First-principles data

| Crystal | Symmetry | Case | Functional | Electronic heat capacity coefficient γ [mJ/(mol K²)] |
|---|---|---|---|---|
| Nb3Se | Pm-3n | - | PBEsol+DMFT | 5.436 |
| Ti2Pt | I4/mmm | - | PBEsol+DMFT | 4.335 |
| CrC2 | P6/mmm | keeping the CrB2 lattice | PBEsol+DMFT | 23.091 |
| Ti2ZnAl3 | P63/mmc | - | PBEsol+DMFT | 11.490 |
| Fe2PtAlC | P4/mmm | - | PBEsol+DMFT | 35.565 |
| Sn2VSe4Te2 | P3m1 | - | PBEsol+DMFT | 10.863 |
| titanium monosilicide (TiSi) | P63/mmc | - | PBEsol+DMFT | 3.156 |
| IrRhZnAl | F-43m | - | PBEsol+DMFT | 2.464 |
| MgTaRh2 | Fm-3m | - | PBEsol+DMFT | 7.620 |
| SnTi3Se6Te2 | P3m1 | at 4.5 GPa | PBEsol+DMFT | 10.93 |
| MoCo5 | Cmmm | -1.5% biaxial strain in the (100) plane | PBEsol+DMFT | 46.026 |
| Hf3Zr2VN6 | P3m1 | under biaxial strain of +1% in the (0001) plane | PBEsol+DMFT | 32.28 |
| IrCo5 | P-62m | +1.2% shear strain between [1-100] and [0001] | PBEsol+DMFT | 68.58 |
| Zr3PdNi3P4 | Pm | - | PBEsol+DMFT | 6.76 |
| nickel diselenide (NiSe2) | P-3m1 | nanosheet, 5 layers thick | PBEsol+DMFT | 3.783 |
| Hf3NiN | Cmcm | - | PBEsol+DMFT | 5.050 |